Computed values

chalcopyrite silver aluminum diselenide, Ag_Al–Al_Ag double antisite, charge: 0; r²SCAN; energy required to interchange two atoms on nearby lattice sites 1.82 eV
ordered ZnTe₀.₅Se₀.₅ (I-42d), Te_Zn–Zn_Te double antisite, charge: 0; r2SCAN+rVV10; energy required to interchange two atoms on nearby lattice sites 5.46 eV
Zr₃GeO₈ (I-42m), Ge_Zr–Zr_Ge double antisite, charge: 0; r²SCAN; energy required to interchange two atoms on nearby lattice sites 1.49 eV
NaSmTe2 (R-3m), Na and Sm on each other's sites, charge: 0; r2SCAN+rVV10; energy required to interchange two atoms on nearby lattice sites 0.86 eV
Mg5Ga2 (Ibam), Ga and Mg on each other's sites, charge: 0; r²SCAN; energy required to interchange two atoms on nearby lattice sites 1.11 eV
TiCuSn (P6₃mc), Cu_Ti–Ti_Cu double antisite, charge: 0; r²SCAN; energy required to interchange two atoms on nearby lattice sites 1.24 eV
stannite CuZn₂InSe₄, Cu_Zn–Zn_Cu double antisite, charge: 0; r²SCAN; energy required to interchange two atoms on nearby lattice sites 0.21 eV
Li₄Al₃Ge₃O₁₂I (P-43n), Al_Ge–Ge_Al double antisite, charge: 0; r²SCAN; energy required to interchange two atoms on nearby lattice sites 0.76 eV
Bi2WO6 (Aea2), Bi and W on each other's sites, charge: 0; r²SCAN; energy required to interchange two atoms on nearby lattice sites 1.86 eV
MgHg3S4 (P-43m), Hg and Mg on each other's sites, charge: 0; r2SCAN+rVV10; energy required to interchange two atoms on nearby lattice sites -0.04 eV